{"compound": "Al4CO4", "space_group": "Cmc21", "system": "+0.75% uniaxial strain along [001]", "method": "DFT-HSE06", "maximum distance from C to its first-shell neighbors [Å]": 1.957, "mean lateral strain ε_lat [%]": -0.216}